Calculated properties

RuSi in Immm; r²SCAN; Ru 4d partial density of states at the Fermi level per eV per Ru atom: 0.65; Si 3p partial density of states at the Fermi level per eV per Si atom: 0.075
BiTiS2 in R-3m; r²SCAN; Bi 6s partial density of states at the Fermi level per eV per Bi atom: 0.029; Bi 6p partial density of states at the Fermi level per eV per Bi atom: 0.52; Ti 3d partial density of states at the Fermi level per eV per Ti atom: 1.31; S 3p partial density of states at the Fermi level per eV per S atom: 0.11
BaCu5AuP2 in P4/mmm; r²SCAN; Ba 5d partial density of states at the Fermi level per eV per Ba atom: 0.17; Cu 3d partial density of states at the Fermi level per eV per Cu atom: 0.10; Au 5d partial density of states at the Fermi level per eV per Au atom: 0.033; P 3p partial density of states at the Fermi level per eV per P atom: 0.31
Ca4InSnP2 in Amm2; r²SCAN+rVV10; Ca 3d partial density of states at the Fermi level per eV per Ca atom: 0.12; In 5s partial density of states at the Fermi level per eV per In atom: 0.10; In 5p partial density of states at the Fermi level per eV per In atom: 0.49; Sn 5s partial density of states at the Fermi level per eV per Sn atom: 0.033; Sn 5p partial density of states at the Fermi level per eV per Sn atom: 0.62; P 3p partial density of states at the Fermi level per eV per P atom: 0.16
CaLaAgSi3 in Fmmm; r²SCAN; Ca 3d partial density of states at the Fermi level per eV per Ca atom: 0.37; La 5d partial density of states at the Fermi level per eV per La atom: 1.30; La 4f partial density of states at the Fermi level per eV per La atom: 0.073; Ag 4d partial density of states at the Fermi level per eV per Ag atom: 0.075; Si 3p partial density of states at the Fermi level per eV per Si atom: 0.24
YbAc2Mg in Fm-3m; r²SCAN; Yb 5d partial density of states at the Fermi level per eV per Yb atom: 0.52; Yb 4f partial density of states at the Fermi level per eV per Yb atom: 0.39; Ac 6d partial density of states at the Fermi level per eV per Ac atom: 0.75; Ac 5f partial density of states at the Fermi level per eV per Ac atom: 0.12
Hf2SnN MAX phase in P63/mmc; r²SCAN; Hf 5d partial density of states at the Fermi level per eV per Hf atom: 0.55; Sn 5s partial density of states at the Fermi level per eV per Sn atom: 0.040; Sn 5p partial density of states at the Fermi level per eV per Sn atom: 0.18; N 2p partial density of states at the Fermi level per eV per N atom: 0.10
ZrPd6Pt in P4/mmm; r²SCAN; Zr 4d partial density of states at the Fermi level per eV per Zr atom: 0.44; Pd 4d partial density of states at the Fermi level per eV per Pd atom: 0.62; Pt 5d partial density of states at the Fermi level per eV per Pt atom: 1.31
LaIrSb in P-62m; r²SCAN; La 5d partial density of states at the Fermi level per eV per La atom: 0.52; La 4f partial density of states at the Fermi level per eV per La atom: 0.078; Ir 5d partial density of states at the Fermi level per eV per Ir atom: 0.68; Sb 5s partial density of states at the Fermi level per eV per Sb atom: 0.092; Sb 5p partial density of states at the Fermi level per eV per Sb atom: 0.48
Sr2Ag5Zn5 in Pmmm; r²SCAN; Sr 4d partial density of states at the Fermi level per eV per Sr atom: 0.71; Ag 4d partial density of states at the Fermi level per eV per Ag atom: 0.039; Zn 3d partial density of states at the Fermi level per eV per Zn atom: 0.006
VFeAs2 in Pmc2_1; r²SCAN; V 3d partial density of states at the Fermi level per eV per V atom: 0.65; Fe 3d partial density of states at the Fermi level per eV per Fe atom: 0.63; As 4s partial density of states at the Fermi level per eV per As atom: 0.013; As 4p partial density of states at the Fermi level per eV per As atom: 0.11
Pd12Pt3Ag in P4/mmm; r²SCAN; Pd 4d partial density of states at the Fermi level per eV per Pd atom: 1.27; Pt 5d partial density of states at the Fermi level per eV per Pt atom: 1.50; Ag 4d partial density of states at the Fermi level per eV per Ag atom: 0.13
Nb4AuGaC2 in P-6m2; r²SCAN; Nb 4d partial density of states at the Fermi level per eV per Nb atom: 0.58; Au 5d partial density of states at the Fermi level per eV per Au atom: 0.14; Ga 4s partial density of states at the Fermi level per eV per Ga atom: 0.004; Ga 4p partial density of states at the Fermi level per eV per Ga atom: 0.089; C 2p partial density of states at the Fermi level per eV per C atom: 0.045
Ta8Mo in I4/mmm; r²SCAN; Ta 5d partial density of states at the Fermi level per eV per Ta atom: 0.96; Mo 4d partial density of states at the Fermi level per eV per Mo atom: 0.76
La5Cu2Zn5 in C2/m; r²SCAN; La 5d partial density of states at the Fermi level per eV per La atom: 1.45; La 4f partial density of states at the Fermi level per eV per La atom: 0.16; Cu 3d partial density of states at the Fermi level per eV per Cu atom: 0.10; Zn 3d partial density of states at the Fermi level per eV per Zn atom: 0.012
HoPt in Pnma; r²SCAN; Ho 5d partial density of states at the Fermi level per eV per Ho atom: 0.65; Pt 5d partial density of states at the Fermi level per eV per Pt atom: 0.11
Ag4Au4In in I4/mmm; r²SCAN; Ag 4d partial density of states at the Fermi level per eV per Ag atom: 0.046; Au 5d partial density of states at the Fermi level per eV per Au atom: 0.074; In 5s partial density of states at the Fermi level per eV per In atom: 0.12; In 5p partial density of states at the Fermi level per eV per In atom: 0.47
ordered Mg0.5Zn0.5Ga2 in Pmmm; r²SCAN; Zn 3d partial density of states at the Fermi level per eV per Zn atom: 0.011; Ga 4s partial density of states at the Fermi level per eV per Ga atom: 0.11; Ga 4p partial density of states at the Fermi level per eV per Ga atom: 0.31
ZnIn2GaSn2 in Ibam; r²SCAN; Sn 5p partial density of states at the Fermi level per eV per Sn atom: 0.45
TaCoZn in Cmcm; r²SCAN; Ta 5d partial density of states at the Fermi level per eV per Ta atom: 0.72; Co 3d partial density of states at the Fermi level per eV per Co atom: 0.63; Zn 3d partial density of states at the Fermi level per eV per Zn atom: 0.015
Ti2CS MAX phase; r²SCAN; Ti 3d partial density of states at the Fermi level per eV per Ti atom: 0.44; C 2p partial density of states at the Fermi level per eV per C atom: 0.023; S 3p partial density of states at the Fermi level per eV per S atom: 0.028
BaPdScTe3 in P21/m; r²SCAN+rVV10; Ba 5d partial density of states at the Fermi level per eV per Ba atom: 0.097; Pd 4d partial density of states at the Fermi level per eV per Pd atom: 0.64; Sc 3d partial density of states at the Fermi level per eV per Sc atom: 0.12; Te 5s partial density of states at the Fermi level per eV per Te atom: 0.005; Te 5p partial density of states at the Fermi level per eV per Te atom: 0.31
Ta2Co3P in P6_3/mmc; r²SCAN; Ta 5d partial density of states at the Fermi level per eV per Ta atom: 0.90; Co 3d partial density of states at the Fermi level per eV per Co atom: 0.65; P 3p partial density of states at the Fermi level per eV per P atom: 0.11
Y5HfAs6 in C2/m; r²SCAN; Y 4d partial density of states at the Fermi level per eV per Y atom: 0.24; Hf 5d partial density of states at the Fermi level per eV per Hf atom: 0.39; As 4s partial density of states at the Fermi level per eV per As atom: 0.001; As 4p partial density of states at the Fermi level per eV per As atom: 0.062